[r²SCAN+rVV10] AlTiN2 [P4/mmm]: conventional cell volume (4 atoms) = 35.88 Å³
[r²SCAN] CuHfN2 [I4_1/amd]: conventional cell volume (Z = 4) = 181.3 Å³
[r²SCANh] rhombohedral PbNb2O6 [R3m]: conventional cell volume (hexagonal axes) = 1109 Å³, number of atoms in the cell = 81
[GGA-PBEsol] D019 V3Sn [P6_3/mmc]: conventional cell volume (8 atoms) = 120.0 Å³
[r²SCAN+rVV10] BaCaSnBr6 [P4_2nm]: conventional cell volume = 679.9 Å³, number of formula units Z = 2
[LDA] LuSc3S4F4 [I4mm]: conventional cell volume (24 atoms) = 321.3 Å³
[MACE-MPA-0 (machine-learned potential)] RuFe2Pt [P4/mmm] (remark: not the ground state): conventional cell volume = 55.19 Å³, number of atoms in the cell = 4
[GGA-PBE] Ca5Ni2Zn [I4/mcm]: conventional cell volume (Z = 4) = 847.4 Å³
[r²SCAN+D4] tungsten diiodide dioxide (WO2I2) [C2/c]: conventional cell volume = 496.4 Å³, number of atoms in the cell = 20, volume per atom = 24.82 Å³
[GGA-PBEsol] HfZr2N3 [P-3m1]: conventional cell volume (6 atoms) = 69.91 Å³
[PET-MAD-S 1.6 (machine-learned potential)] BeHgPb2As4 [I-42m]: conventional cell volume = 424.4 Å³, number of formula units Z = 2
[EAM (force field)] alpha-zirconium [P6_3/mmc]: conventional cell volume (2 atoms) = 46.81 Å³, volume per atom = 23.40 Å³